We ran r²SCAN with spin–orbit coupling on electrons as charge carriers in Ir1 Si3 Tb1 (I4mm, #107) (remark: The undoped crystal's own electrons and holes change the coefficient by 10 μV/K or more up to 10²¹ per cm³ at 300 K, up to 10²¹ at 600 K and up to 10²¹ at 900 K, and the second set's often at heavier doping and lower temperature too. Those values, of which some even have their sign reversed, hang on the overlap, and on giving electrons and holes the same relaxation time. In the DFT code and without spin-orbit coupling, HSE06 gives these bands no gap) and found that its S at carrier concentration 1e+18 cm⁻³ and T = 600 K is 4 μV K⁻¹, its S at carrier concentration 1e+19 cm⁻³ and T = 600 K is 4 μV K⁻¹, its S at carrier concentration 1e+20 cm⁻³ and T = 600 K is 3 μV K⁻¹ and its S at carrier concentration 1e+21 cm⁻³ and T = 600 K is 2 μV K⁻¹. We ran r²SCAN on Lu2 O2 S1 (P-3m1, #164) (for T = 300 K) and found that its phonon thermal conductivity in the a direction inside one 100 nm grain is 10 W m⁻¹ K⁻¹, its intragranular κ_lat along the b axis (grain size 100 nm) is 10 W m⁻¹ K⁻¹ and its lattice contribution to the thermal conductivity along c within one grain of size 100 nm is 4.8 W m⁻¹ K⁻¹. We ran r²SCAN on Ti7In5 (C2/m) and found that its shortest Ti–Ti distance is 2.86 Å and its d_NN(Ti–In) is 2.89 Å. We ran r²SCAN+U on Mg14NiVO16 (Pmmm) and found that its calculated VBM–CBM gap is 1.67 eV. When F6 Mg1 Zr1 (R-3, #148) is calculated with HSE, the calculated minimum direct band gap is 9.26 eV. We ran r²SCAN on Ba1 In2 Sn1 (P2_1/m, #11) and found that its average atomic basin volume of barium from Bader analysis is 31.1 Å³, its average atomic basin volume of indium from Bader analysis is 33.1 Å³ and its average atomic basin volume of tin from Bader analysis is 35.1 Å³. When Ge3 Pb1 Si1 (Imm2, #44) is calculated with r²SCAN, the wavenumber of the lowest-lying optical phonon at the Brillouin zone centre (negative if imaginary) is 32.94 cm-1. We ran r²SCAN with HSE06's shift on Ta0.73Ti0.19Zr0.08O2.365 glass (remark: a learned potential made the glass) and found that its calculated optical band gap E_g from the Tauc plot is 4.454 eV and its index of refraction (n) for 633 nm light is 2.146. We ran r²SCAN on In2 Mg1 Sr3 (P4/mmm, #123) and found that its hyperbolic window width is 0.00 eV and its average interband ε₂ between 800 and 2500 nm is 25. We ran r²SCAN+rVV10 on Ge39S61 glass (remark: a learned potential made the glass; this method failed its lab check; its conductivities tend to be low) and found that its Allen–Feldman κ at 100 K is 0.190 W m⁻¹ K⁻¹, its Allen–Feldman κ at 150 K is 0.214 W m⁻¹ K⁻¹, its Allen–Feldman κ at 200 K is 0.228 W m⁻¹ K⁻¹, its Allen–Feldman κ at 250 K is 0.235 W m⁻¹ K⁻¹, its Allen–Feldman κ at 400 K is 0.245 W m⁻¹ K⁻¹ and its Allen–Feldman κ at 500 K is 0.248 W m⁻¹ K⁻¹. When a neutral B interstitial in CaMg2Cu2 (C2/m) (45-atom cell, from the pure elements) is calculated with GGA-PBEsol, the energy of formation is 1.34 eV. We ran r²SCAN on Na2Ho2B2TeO10 (P21/c) (at 300 K) and found that its median mean free path of heat-carrying phonons is 32 nm, its thermal-conductivity-weighted median phonon group velocity is 2.8 km/s and its median lifetime of heat-carrying phonons is 10 ps.